Computed values

## Gd2CuO4 (space group I4/mmm, #139)
DFT-HSE06 results
conventional cell volume: 179.2 Å³
number of atoms in the cell: 14

## TiCu3Si3 (space group P4/nmm, #129)
DFT-r2SCAN results
volume of the conventional unit cell (14 atoms): 189.7 Å³
volume per atom: 13.55 Å³

## ZrTiSe4 (space group P-4m2, #115)
DFT-PBEsol results
cell volume (6 atoms): 131.6 Å³
volume per atom: 21.93 Å³

## TaMoSe2Te2 (space group P3m1)
PBE+D3(BJ) results
cell volume (Z = 1): 136.6 Å³

## Mg3Hg4Se7 (space group R3m, #160)
DFT-HSE06 results
unit cell volume (hexagonal axes, Z = 3): 1182 Å³
volume per atom: 28.15 Å³

## Ge2Bi2S5 (space group P-3m1, #164)
DFT (LDA) results
unit-cell volume: 196.5 Å³
number of formula units Z: 1

## α-PbO2-type SnO2
DFT-r2SCAN results
unit cell volume (Z = 4): 142.4 Å³
volume per atom: 11.86 Å³

## double perovskite Ba2CaOsO6
PET-OMat-S (machine-learned potential) results
remark: not the ground state
unit cell volume (40 atoms): 604.8 Å³
volume per atom: 15.12 Å³